First-principles data

We ran r2SCAN with HSE06 band edges on a chlorine substitutional on oxygen (ClO) in BaMo$_4$O$_8$(PO$_4$)$_2$ (I$\bar{4}$2m) (8i site, fractional coordinates 0.14, 0.14, 0.22, growth regime where this defect forms most readily) (remark: further charges may be stable) and found that its formation energy in the +1 charge state with the Fermi level at the valence band maximum is 0.36 eV, its formation energy in the 0 charge state with the Fermi level at the valence band maximum is 1.55 eV and its formation energy in the -1 charge state with the Fermi level at the valence band maximum is 3.72 eV. We ran r2SCAN+rVV10 with HSE06 band edges on O on Cl's site in NbSeCl3 (P2/c) (site 4g at 0.25 0.05 0.8, in the growth that favours it most) and found that its formation energy in the +1 charge state with the Fermi level at the valence band maximum is 1.06 eV, its formation energy in the 0 charge state with the Fermi level at the valence band maximum is 1.27 eV and its formation energy in the -1 charge state with the Fermi level at the valence band maximum is 2.44 eV. We ran r2SCAN+rVV10 with HSE06 band edges on a fluorine-site vacancy (VF) in C$_{20}$H$_{10}$BF$_2$N$_3$S$_4$ (P$\bar{1}$) (chemical potentials from equilibrium with the compound's decomposition products, position 2i, (x, y, z) = (0.4, 0.78, 0.13)) and found that its formation energy in the 0 charge state with the Fermi level at the valence band maximum is 1.37 eV. When interstitial H in Ag2AlBSe4 (I-4) (in the growth that favours it most) is calculated with r2SCAN with HSE06 band edges, the formation energy in the +1 charge state with the Fermi level at the valence band maximum is 0.73 eV and the formation energy in the -1 charge state with the Fermi level at the valence band maximum is 2.52 eV.